Calculated properties

barium aluminum telluride (BaAl₂Te₄) [P4/nbm] was studied in r2SCAN+rVV10, where its cell volume V equals 490.6 Å³ and its number of atoms in the cell equals 14.

Ga1 In5 P3 Sb3 [P3m1] was studied in DFT-r2SCAN, where its cell volume V equals 352.4 Å³ and its number of formula units Z equals 1.

Within r2SCAN+D3, cubic CsPbCl₃ is found to have a cell volume V of 179.7 Å³ and a number of formula units Z of 1.

Within DFT-r2SCAN, Rh2Al3 [P-3m1] is found to have a cell volume V (5 atoms) of 76.36 Å³.

As6 Hg7 O18 [R32] was studied in DFT-r2SCAN, where its cell volume V (hexagonal axes) equals 1431 Å³ and its number of formula units Z equals 3.

Within r2SCAN+rVV10, C₈H₁₆N₂O₆Zn [P2₁/c] is found to have a cell volume V of 516.8 Å³, a number of atoms in the cell of 66 and a volume per atom of 7.830 Å³.

Within vdW-DF-cx, B1 Cl1 O3 Si1 [Pc] is found to have a cell volume V (12 atoms) of 198.2 Å³.

Ge2 Se1 Te2 [Fdd2] was studied in r2SCAN+rVV10, where its cell volume V equals 2610 Å³ and its number of formula units Z equals 16.

Within DFT-HSE06, SrAgAsS4 [I-4] is found to have a cell volume V (14 atoms) of 416.3 Å³ and a volume per atom of 29.73 Å³.

Within DFT-PBEsol, the Co-Ag-Al compound CoAg₆Al [P4/mmm] (remark: not the ground state) is found to have a cell volume V (8 atoms) of 125.8 Å³ and a volume per atom of 15.73 Å³.

Within PBE+U, potassium nickel oxide (K₄Ni₂O₅) [P2₁/c] is found to have a cell volume V of 369.8 Å³, a number of atoms in the cell of 22 and a volume per atom of 16.81 Å³.

Within DFT-r2SCAN, Ge1 O5 Si1 Zn1 [C2/c] is found to have a cell volume V (Z = 4) of 340.2 Å³ and a volume per atom of 10.63 Å³.

the Mn-Ga compound Mn₃Ga [P6₃/mmc] was studied in DFT-PBEsol, where its cell volume V equals 90.80 Å³ and its number of atoms in the cell equals 8.

Within PET-OMAD-S (machine-learned potential), the Ti-Nb compound TiNb [I4/mmm] is found to have a cell volume V of 270.5 Å³ and a number of formula units Z of 8.

Within MS2, As1 In3 P2 [P3m1] is found to have a cell volume V (Z = 1) of 158.8 Å³ and a volume per atom of 26.47 Å³.

Within r2SCAN+D3(BJ), CsRbBr2F2 [I4mm] is found to have a cell volume V (12 atoms) of 340.0 Å³.